Calculations on monoclinic CeMoO$_4$Cl [Pc] with r²SCAN yield a computed bandgap of 0.6 eV.
With r²SCAN+rVV10, we obtain for orthorhombic AlPSe$_4$ [I222] a V$_{zz}$(Se) of 44.5 ×10²¹ V/m² and a (V$_{xx}$ − V$_{yy}$)/V$_{zz}$ at the Se site of 0.56.
Calculations on monoclinic BaBiBSe$_4$ [P2$_1$/m] with r²SCAN+rVV10 yield a V$_{zz}$(Ba) of 5.55 ×10²¹ V/m², a (V$_{xx}$ − V$_{yy}$)/V$_{zz}$ at the Ba site of 0.25, an unsigned quadrupole coupling constant (QCC) of Ba of 31.7 MHz, a highest nuclear quadrupole resonance frequency of barium of 16.0 MHz, a V$_{zz}$(Bi) of 23.0 ×10²¹ V/m² and a (V$_{xx}$ − V$_{yy}$)/V$_{zz}$ at the Bi site of 0.33.
With r²SCAN+rVV10, we obtain for rhombohedral Ca$_3$La$_3$YS$_8$ [R$\bar{3}$m] a La 5d electron count per atom (filled states) of 2.0, a La 4f electron count per atom (filled states) of 0.2, an occupied La 4f band centre relative to E$_F$ of -3.56 eV, an Y 4d electron count per atom (filled states) of 1.8, a S 3p electron count per atom (filled states) of 4.9 and an occupied S 3p band centre relative to E$_F$ of -4.22 eV.
With r²SCAN+U, we obtain for monoclinic V$_3$O$_5$F [Pc] an effective density of states in the valence band at 300 K of 9.8e+20 cm⁻³, a VB1–VB2 splitting in the spin channel of the VBM of 0.00 eV and an E$_{VBM}$ − E$_{VBM}$(opposite spin) of 1.61 eV.
Calculations on R-3m Pt3Te4(0001) on Fm-3m ThN(111) with r²SCAN+rVV10 yield a work per unit area to separate the interface into two free surfaces of 2.20 J/m², a shortest film–substrate distance of 2.98 Å and a contact potential of 1.14 eV.
With r²SCAN, we obtain for hexagonal NaTaSeS [P6$_3$mc] a Ta 5d electron count per atom (filled states) of 4.0, an occupied Ta 5d band center relative to the valence band maximum of -3.38 eV, a Se 4p electron count per atom (filled states) of 4.6, an occupied Se 4p band center relative to the valence band maximum of -4.40 eV, a S 3p electron count per atom (filled states) of 4.7 and an occupied S 3p band center relative to the valence band maximum of -4.79 eV.
With r²SCAN, we obtain for orthorhombic V$_3$CP [Cmcm] a Δ$_{SC}$ of 1.1 meV, a relative spread of SC gap values of 59 %, a London penetration depth λ$_L$ of 69 nm, a ξ of 32 nm, a γ (with electron-phonon mass enhancement) of 15 mJ/(K² mol of formula units) and a N_↑(E$_F$) + N_↓(E$_F$) of 0.77 per eV per atom.
Calculations on orthorhombic AuGaTeSe [I2$_1$2$_1$2$_1$] with GGA-PBEsol yield a highest phonon frequency at q = 0 for the cell used in the calculation of 212.8 cm-1.
With GGA-PBEsol, we obtain for monoclinic BaSnHgO$_2$Cl$_2$ [Cm] (remark: without LO-TO splitting) a highest-frequency Γ mode without LO–TO splitting of 557 cm-1.
Calculations on electrons in BaGaAlSe4 [P4/nbm] with HSE06 + spin-orbit coupling yield a maximum power factor divided by relaxation time at 300 K of 2.6 ×10¹⁰ W/(m K² s).
With r²SCAN+U, we obtain for triclinic V$_2$OF$_5$ [P1] a shear modulus G of 42.5 GPa, an elastic modulus of 87.0 GPa, a Poisson ratio of 0.02, a density of 3.54 g cm⁻³, an incompressibility K of 24.4 GPa and a universal elastic anisotropy index of 3.1.
Calculations on monoclinic SnSbTe$_3$ [P2$_1$/m] with SCAN yield a computed bandgap of 0.0 eV.
Calculations on triclinic Cs$_2$HgB$_9$Se$_9$ [P$\bar{1}$] with r²SCAN yield an energy separation between the two highest valence bands of 0.11 eV.
Calculations on Ba3WO6 [R-3] with r²SCAN yield a conduction-band effective mass of 1.10 m_0.
Calculations on tetragonal Ti$_2$RuNi$_2$Si$_5$ [I4mm] (I4mm configuration, 56% heteroatomic pairs) with r²SCAN+rVV10 yield a mean atomic volume of 13 Å³ per atom.